| formula | symmetry | theory | result |
|---|---|---|---|
| DyNiIn2 | Cmcm | SevenNet-l3i5 (machine-learned potential) | unit cell volume (Z = 4) 335.4 Å³; volume per atom 20.96 Å³ |
| orthorhombic CrC6O6 | Pnma | PET-OMATPES (a learned potential that was trained on r2SCAN), at its own relaxed structure and not DFT's | unit cell volume (Z = 4) 787.8 Å³ |
| rhombohedral Co3Pd2Ni2 | R3m | MACE-MPA-0 (machine-learned potential) | unit cell volume (hexagonal axes, Z = 3) 261.1 Å³ |
| hexagonal MgZnO2 | P-6m2 | PBE | unit cell volume 46.65 Å³; number of formula units Z 1 |